Computed values

compound  space group  functional  remark  result
magnesium scandium oxide (MgSc3O)  Pm-3m, #221  TM  -  unit cell volume (Z = 1) 89.88 Å³
MgCdZn2O4  Pm  MACE-MPA-0+D3(BJ) (machine-learned potential)  -  unit cell volume 104.5 Å³; number of formula units Z 1; volume per atom 13.06 Å³
tantalum vanadium oxide (TaVO5)  Pmn2_1, #31  DFT (PBEsol)  -  unit cell volume (Z = 2) 180.6 Å³
lead(II) metasilicate  Pm-3m, #221  MACE-MPA-0 (machine-learned potential)  -  unit cell volume (Z = 1) 53.62 Å³
cadmium mercury telluride (CdHgTe2)  P-4m2, #115  PBE+D3(BJ)  -  unit cell volume 141.5 Å³; number of formula units Z 1
intermetallic MoCu3  P6_3/mmc, #194  DFT (PBEsol)  -  unit cell volume 100.3 Å³; number of formula units Z 2; volume per atom 12.54 Å³
intermetallic CrIr3  P2/m, #10  SevenNet-l3i5 (machine-learned potential)  not the ground state  unit cell volume (4 atoms) 55.89 Å³
intermetallic Ti2Co  I4/mcm, #140  r2SCAN+rVV10  -  unit cell volume 175.1 Å³; number of formula units Z 4
intermetallic FeCo5Pt6  Immm, #71  r2SCAN meta-GGA  -  unit cell volume 323.5 Å³; number of atoms in the cell 24
tantalum vanadium nitride (TaV2N3)  C2/m, #12  r2SCAN meta-GGA  -  unit cell volume 118.2 Å³; number of atoms in the cell 12
WSi3O8  C2/m  DFT (PBE)  -  unit cell volume (Z = 2) 214.3 Å³; volume per atom 8.931 Å³
Ba3Ga2WO9  P-3m1  r2SCAN meta-GGA  -  unit cell volume 193.8 Å³; number of formula units Z 1
Cs2KMoCl6  Fm-3m  DFT (PBEsol)  -  unit cell volume (40 atoms) 1224 Å³; volume per atom 30.59 Å³
SrCu2SiS4  I-42m  DFT-LDA  -  unit cell volume 299.7 Å³; number of formula units Z 2
barium indium plutonium oxide (Ba3InPu2O9)  P-3m1, #164  r2SCAN meta-GGA  -  unit cell volume (15 atoms) 241.2 Å³
Y6Ir2Sn  Immm  r2SCAN meta-GGA  -  unit cell volume (36 atoms) 951.1 Å³